Crystal & Space group & Case & Functional & Result \\
\hline
SnZnAu2Te4 & I-42m & using the Ag2ZnSnTe4 cell parameters & r2SCAN & average nearest-neighbor distance ⟨dNN⟩ 2.729 angstrom; average nearest-neighbor distance at the 4-coordinate Au site 2.742 angstrom \\
Ca8Te3SeF8 & C2/m & using the Ca8Te3SeH8 cell parameters & r2SCAN & average nearest-neighbor distance ⟨dNN⟩ 2.502 angstrom; average nearest-neighbor distance at the 4-coordinate F site 2.324 angstrom \\
InTl2ScCl6 & R3 & uniaxial [1-100] strain of +3%, laterally clamped & PBEsol & average nearest-neighbor distance ⟨dNN⟩ 2.678 angstrom; d_min(Tl–first shell) 3.137 angstrom; longest Tl–neighbour distance in the first coordination sphere 3.289 angstrom \\
BaMg2As2 & P-3m1 & on the lattice of BaMg2P2 & r2SCAN & average nearest-neighbor distance ⟨dNN⟩ 2.765 angstrom; average nearest-neighbor distance at the 4-coordinate As site 2.645 angstrom \\
Ta3As2 & P4/m & on the lattice of V3As2 & r2SCAN & average nearest-neighbor distance ⟨dNN⟩ 2.504 angstrom; mean first-shell distance at the Ta site 2.659 angstrom \\
VC & Cmcm & on the lattice of VB & PBEsol & average nearest-neighbor distance ⟨dNN⟩ 2.030 angstrom; average nearest-neighbor distance at the 2-coordinate C site 2.073 angstrom \\
(100) NiRb2Cl5 surface & I4mm & d_slab = 17.6 Å & HSE06 & average nearest-neighbor distance ⟨dNN⟩ 2.522 angstrom; geometric slab thickness excluding atomic radii 17.25 angstrom; minimum atomic pair distance r_min 2.196 angstrom \\
CoPd4Ni2Cu & P4mm & +2% biaxial strain in the (001) plane, other dimensions held & PBEsol & average nearest-neighbor distance ⟨dNN⟩ 2.615 angstrom; d_min(Pd–first shell) 2.607 angstrom; longest Pd–neighbour distance in the first coordination sphere 2.725 angstrom \\